Computed values

formula	space group	method	result
trigonal Ta3MnGa2C2	P3m1	r2SCAN	interband ε2 at 3 eV 17; interband ε2 at 5 eV 12
tetragonal La3Ru2Pd	P4/mmm	r2SCAN	interband ε2 at 3 eV 16; interband ε2 at 5 eV 8.7
hexagonal BaY2Si6	P6/mmm	r2SCAN	interband ε2 at 0.5 eV 68; interband ε2 at 0.75 eV 65; interband ε2 at 1 eV 54; interband ε2 at 1.25 eV 45; interband ε2 at 1.5 eV 30; interband ε2 at 2 eV 15
trigonal PrAl2Si2	P-3m1	r2SCAN	interband ε2 at 3 eV 17; interband ε2 at 5 eV 12
tetragonal Au2Zn	I4/mmm	r2SCAN	interband ε2 at 3 eV 5.6; interband ε2 at 5 eV 4.4
Sc6Sn2ON	Fm-3m	r2SCAN	interband ε2 at 3 eV 12; interband ε2 at 5 eV 7.6
D019 WIr3	P63/mmc	r2SCAN	interband ε2 at 3 eV 36; interband ε2 at 5 eV 14
SrAu5Ga	I-4m2	r2SCAN	interband ε2 at 0.5 eV 71; interband ε2 at 0.75 eV 71; interband ε2 at 1 eV 43; interband ε2 at 1.25 eV 31; interband ε2 at 1.5 eV 24; interband ε2 at 2 eV 21